Calculated properties

We ran r2SCAN+SOC on a monoclinic TiTa2W8(100) slab (C2/m) (film thickness 15.6 Å) and found that its density of states within about 0.2 eV of the Fermi level is 0.657 states/eV per atom.
We ran r2SCAN on cubic BaZrO3 and found that its electronic permittivity is 4.48, its ionic permittivity is 49.8, its refractive index is 2.12, its birefringence is 0.000, its reflectance below the gap is 0.128 and its electronic polarisability is 9.54 Å³ per formula unit. As measured, it has an electronic permittivity of 4.
We ran r2SCAN on cubic TiAuAl (F-43m) and found that its rms displacement along one axis at 0 K (Ti) is 0.041 Å, its rms displacement along one axis at 0 K (Au) is 0.029 Å and its rms displacement along one axis at 0 K (Al) is 0.050 Å.
When a neutral Vac_Nb center in tetragonal Nb4N3 (4e site (0, 0, 0.26), under Nb-rich conditions) is calculated with r2SCAN, the formation energy is 1.71 eV.
When ZnAlSbTe (R3m) is calculated with r2SCAN, the magnetic moment is 0.00 μB per atom.
We ran r2SCAN on Zr8Pt3Ag (P4/mmm) and found that its plasma frequency is 4.12 eV, its rms Fermi velocity is 5.34 ×10⁵ m/s, its resistivity times mean free path is 16.2 ×10⁻¹⁶ Ω m², its lowest plasma frequency is 2.93 eV, its highest plasma frequency is 4.61 eV and its resistivity times mean free path along best axis is 12.8 ×10⁻¹⁶ Ω m².
When orthorhombic FrHgPo (Immm) is calculated with r2SCAN+rVV10, the electrons per atom (filled shells, Hg 5d) is 10, the band centre from the valence band top (filled shells, Hg 5d) is -7.27 eV, the electrons per atom (filled shells, Po 6p) is 5.0 and the band centre from the valence band top (filled shells, Po 6p) is -1.79 eV.
When triclinic Ba3Bi2RuO9 (P-1) is calculated with r2SCAN, the largest spin moment within a sphere is 1.62 μB.